Calculated properties

Calculations on Pd2Hg in I41/amd, No. 141 with r²SCAN+rVV10 yield a crystallographic density Dx of 14.04 g/cm3, a crystal binding energy relative to isolated atoms of 3.42 eV atom⁻¹ and a DOS at EF of 0.42 per eV per atom.

Calculations on La4Cu3ReO12 in P63/mmc, No. 194 with r2SCAN yield a crystallographic density Dx of 6.19 g/cm3, a decomposition energy (negative if stable) of 55 meV/atom, a crystal binding energy relative to isolated atoms of 5.92 eV atom⁻¹ and a DOS at EF of 0.29 per eV per atom.

With r²SCAN+U, we obtain for LiMnVO5 in R3, No. 146 a crystallographic density Dx of 3.40 g/cm3.

With r2SCAN, we obtain for Er2Rh3Ge in R-3m, No. 166 a crystallographic density Dx of 11.47 g/cm3 and a DOS at EF of 0.53 per eV per atom.

With r2SCAN, we obtain for YSiH in I41/amd, No. 141 a crystallographic density Dx of 4.35 g/cm3, a decomposition energy (negative if stable) of 9 meV/atom and a DOS at EF of 0.18 per eV per atom.

Calculations on Ba2O(O2) in P4/mmm with r2SCAN yield a crystallographic density Dx of 5.58 g/cm3, a decomposition energy (negative if stable) of 52 meV/atom and a crystal binding energy relative to isolated atoms of 4.82 eV atom⁻¹.

Calculations on RbSbSe2 in C2/c, No. 15 with r²SCAN+rVV10 yield a crystallographic density Dx of 4.28 g/cm3, a decomposition energy (negative if stable) of 20 meV/atom and a crystal binding energy relative to isolated atoms of 3.06 eV atom⁻¹.

With r²SCAN+rVV10, we obtain for TlAgTeO3 in Iba2, No. 45 a crystallographic density Dx of 7.78 g/cm3, a decomposition energy (negative if stable) of 44 meV/atom and a crystal binding energy relative to isolated atoms of 3.61 eV atom⁻¹.